Computed values

When Ba3EuBr8 (space group I4/mmm) is calculated with r2SCAN+rVV10, the volume of the conventional unit cell is 868.3 Å³ and the number of atoms in the cell is 24.
We ran rev-vdW-DF2 on SrCa4CdTe6 (space group C2/m) and found that its volume of the conventional unit cell (Z = 2) is 777.5 Å³.
We ran DFT-r2SCAN on LuIn2AlO6 (space group R3) and found that its volume of the conventional unit cell (hexagonal axes) is 350.3 Å³ and its number of atoms in the cell is 30.
We ran DFT-HSE06 on Li3InN2 (space group Ia-3) and found that its volume of the conventional unit cell is 1018 Å³ and its number of atoms in the cell is 96.
When Mg2Sc2Ni (space group Fmmm) is calculated with DFT-PBEsol, the volume of the conventional unit cell (Z = 4) is 395.0 Å³.
When Sn5STe4 (space group Imm2) is calculated with SG4, the volume of the conventional unit cell is 590.5 Å³, the number of formula units Z is 2 and the volume per atom is 29.53 Å³.
When ordered Mg0.5Hg0.5O (space group Cm) is calculated with DFT-PBE, the volume of the conventional unit cell (8 atoms) is 120.0 Å³.
When Ni6GeAl (space group P4/mmm) is calculated with DFT-PBE, the volume of the conventional unit cell is 91.24 Å³ and the number of atoms in the cell is 8.
When FeP (space group C2/m) is calculated with PET-OMat-S (machine-learned potential), the volume of the conventional unit cell is 92.31 Å³ and the number of formula units Z is 4.
When Ti2Te3 (space group P-31c) is calculated with DFT-PBEsol, the volume of the conventional unit cell is 476.9 Å³ and the number of formula units Z is 4.
We ran r2SCAN-L on MgSe (space group R3m) and found that its volume of the conventional unit cell (hexagonal axes) is 466.7 Å³, its number of formula units Z is 9 and its volume per atom is 25.93 Å³.
We ran OFR2 on Ca3BiO6 (space group R-3) and found that its volume of the conventional unit cell (hexagonal axes) is 439.0 Å³ and its number of formula units Z is 3.
When ZrInAl2 (space group I-4m2) is calculated with DFT-r2SCAN, the volume of the conventional unit cell (Z = 2) is 151.8 Å³ and the volume per atom is 18.98 Å³.
When Re2MnB2 (space group P4/mbm) is calculated with DFT-r2SCAN, the volume of the conventional unit cell (Z = 2) is 103.7 Å³.
When Rb3Ce3InSe8 (space group R-3m) is calculated with r2SCAN+rVV10, the volume of the conventional unit cell (hexagonal axes, Z = 3) is 1499 Å³.
When Ta4CN3 (space group P-6m2) is calculated with DFT-r2SCAN, the volume of the conventional unit cell is 87.36 Å³ and the number of formula units Z is 1.